Calculated properties

TiMnCo4Ge2 (space group #38) (non-spin-polarized) was studied in DFT (r2SCAN), where its E_f equals 0.02 eV/atom.
ScSbS3 (space group P21/m) was studied in r²SCAN+rVV10, where its frequency of the highest phonon mode equals 356 cm-1, its highest zone-center longitudinal optical phonon frequency equals 356 cm-1, its centroid of the phonon DOS equals 197 cm-1, its Debye temp. (from avg. phonon frequency) equals 378 K, its largest gap in the phonon spectrum equals 0 cm-1 and its ZPE equals 36.7 meV atom⁻¹.
Within hybrid DFT (HSE06), Ra4Mn3AmO12 (space group #166) is found to have a maximum absolute local magnetic moment on Am (atomic-sphere integration) of 4.53 Bohr magnetons and a maximum absolute local magnetic moment on Mn (atomic-sphere integration) of 2.64 Bohr magnetons.
Within r²SCAN+rVV10, Ba2Ag3SnSb4 (space group #115) is found to have a PDOS(E_F) of barium 5d orbitals per eV per atom of Ba of 0.12, a PDOS(E_F) of silver 4d orbitals per eV per atom of Ag of 0.040, a PDOS(E_F) of tin 5s orbitals per eV per atom of Sn of 0.095, a PDOS(E_F) of tin 5p orbitals per eV per atom of Sn of 0.23, a PDOS(E_F) of antimony 5s orbitals per eV per atom of Sb of 0.033 and a PDOS(E_F) of antimony 5p orbitals per eV per atom of Sb of 0.26.
Within PET-MAD-S 1.6 (machine-learned potential), TaWGe2Si2 (space group #12) is found to have a lowest zone-centre optic mode frequency (negative when imaginary) of 136.5 cm-1.
SrCe(AsO4)2 (space group #119) was studied in DFT (r2SCAN), where its volume equals 14.2 Å³/atom.
Within r²SCAN+rVV10, Al(100) on Ta2B(001) is found to have a work per unit area to separate the interface into two free surfaces of 3.96 J m-2, a closest atomic contact across the interface of 2.70 Å and an interfacial contact potential of -0.671 eV.
TaNbPt2 (space group #65) was studied in PBEsol + SOC, where its Drude plasma frequency in the a direction equals 6.3 eV, its plasma energy ħω_p in the b direction equals 6.0 eV and its Drude plasma energy ħω_p in the c direction equals 6.5 eV.